First-principles data

HSE run on GaxSc1−xTaO4 (x = 0.5) (P2/c), random solid solution finished: energy gap Eg from the VBM to the CB valley at k ≈ (0.12, 0, 0.36) = 5.51 eV, energy gap Eg from the VBM to the CB valley at k ≈ (0.29, 0.49, 0.35) = 5.77 eV, energy gap Eg from the VBM to the CB valley at k ≈ (0.05, 0.5, 0.34) = 5.80 eV, energy gap Eg from the VBM to the CB valley at k ≈ (0.36, 0, −0.39) = 5.86 eV, energy gap Eg from the VBM to the CB valley at k ≈ (0.3, 0, 0.18) = 5.95 eV
HSE06+SOC run on BaBi2Se4 (Cmcm), electrons in the conduction band finished: thermoelectric power (TEP) at 900 K with doping of 1e+18 per cubic centimetre = -166 uV/K, thermoelectric power (TEP) at 900 K with doping of 1e+19 per cubic centimetre = -204 uV/K, thermoelectric power (TEP) at 900 K with doping of 1e+20 per cubic centimetre = -108 uV/K
r2SCAN+rVV10 run on NiAs-type ScTe, dilute Sn dopant (remark: it replaces Te; with a chemical potential of -2.6 eV for the replaced atom) finished: enthalpy of dissolution of the solute from its elemental form = -1.55 eV
r2SCAN+U run on AgCa2CoF8 (Cmmm) finished: average Ag Bader charge = 1.05 e, average Ca Bader charge = 1.69 e, average Co Bader charge = 1.81 e, average F Bader charge = -0.78 e
HSE run on O8Rh4Zn (F-43m), spin polarisation off finished: cell volume per atom = 11.9 Å³/atom
r2SCAN+U+rVV10 run on NaMnBr4 (C2/c) finished: total magnetic moment per atom = 0.00 Bohr magnetons per atom
r²SCAN run on hexagonal LaO4P (remark: signs depend on the cell's orientation) finished: electro-optic coefficient r41 = 0.09 pm/V
vdW-DF3-opt1 run on AgZnGe (F-43m) finished: ΔEf = 0.16 eV atom⁻¹
r²SCAN run on Ti4MnRh (P4/mmm) finished: number of electrons in occupied 3d states per Ti atom = 2.9, mean energy of the filled titanium 3d states measured from the Fermi level = -1.45 eV, number of electrons in occupied 3d states per Mn atom = 5.9, mean energy of the filled manganese 3d states measured from the Fermi level = -1.85 eV, number of electrons in occupied 4d states per Rh atom = 8.3, mean energy of the filled rhodium 4d states measured from the Fermi level = -3.40 eV
r²SCAN run on NiSiZn (P4/nmm) finished: number of electrons in occupied 3d states per Ni atom = 8.9, mean energy of the filled nickel 3d states measured from the Fermi level = -2.54 eV, number of electrons in occupied 3d states per Zn atom = 9.9, mean energy of the filled zinc 3d states measured from the Fermi level = -7.57 eV, number of electrons in occupied 3p states per Si atom = 3.5, mean energy of the filled silicon 3p states measured from the Fermi level = -3.93 eV
HSE run on (0001)-oriented F9Fe2Sc surface (P-3m1), top layer half a plane of F, then Fe, from the bulk band edges finished: surface ionization potential = 12.33 eV
GGA-PBEsol run on Ga5In3P7Sb (Pm) finished: cell volume per atom = 23.0 Å³/atom
r²SCAN run on BMnTi (P-62m) finished: Mn quadrupolar coupling constant CQ (absolute value) = 22.6 MHz, highest nuclear quadrupole resonance frequency of manganese = 6.37 MHz
r²SCAN run on Ba2Ir3RhSb4 (P-4m2) finished: intraband plasma frequency = 3.54 eV, root mean square (RMS) electron velocity on the Fermi surface = 4.83 ×10⁵ m/s, resistivity–mean free path product (ρλ) = 20.1 ×10⁻¹⁶ Ω m², lowest plasma frequency ωp = 1.93 eV, maximum Drude plasma frequency = 4.12 eV, resistivity × MFP along the best axis = 14.6 ×10⁻¹⁶ Ω m²
r2SCAN+rVV10 with HSE06 band edges run on F-43m BeTe(111)B on Pnma BaSi2O5(100) finished: valence-band edge of BeTe above that of BaSi2O5 = 3.80 eV, conduction-band edge of BeTe above that of BaSi2O5 = -0.49 eV
HSE run on SSe7Zn8 (F-43m), H interstitial finished: (+/-) CTL above the VBM = 1.83 eV, (+/-) CTL below the CBM = 0.63 eV
r2SCAN+SOC run on CaGe2O5 (P-1), electrons finished: peak thermoelectric power factor per relaxation time at 300 K = 2.5 ×10¹⁰ W/(m K² s), peak thermoelectric power factor per relaxation time at 600 K = 6.8 ×10¹⁰ W/(m K² s), peak thermoelectric power factor per relaxation time at 900 K = 12 ×10¹⁰ W/(m K² s)
r²SCAN run on (201)-oriented AsSb31Si16Zn16 surface (C2) (remark: may be polar) finished: surface energy per unit area = 0.70 J m⁻²
r2SCAN+rVV10 run on HfMn2Te4 (P2/m) finished: compression modulus = 48 GPa
r²SCAN run on C2OSe3Y6 (C2/m) finished: imaginary dielectric function ε2 (interband only) at 3 eV = 3.9, imaginary dielectric function ε2 (interband only) at 5 eV = 7.1
r2SCAN+rVV10 run on Sc2Te3 (Fddd) finished: elastic constant C11 = 71.4 GPa, elastic constant C12 = 20.6 GPa, elastic constant C13 = 27.0 GPa, elastic constant C22 = 91.2 GPa, elastic constant C23 = 16.7 GPa, elastic constant C33 = 83.0 GPa
DSH run on N2SiZn (R-3m) finished: calculated bandgap = 4.01 eV
r2SCAN+rVV10 run on Ag (100)/Ca4P2O (001) interface finished: minimum interfacial distance = 2.76 Å, interface dipole potential step ΔV = 1.95 eV
r²SCAN run on Al2GaN3 (Cc) finished: elastic constant C46 = -53.1 GPa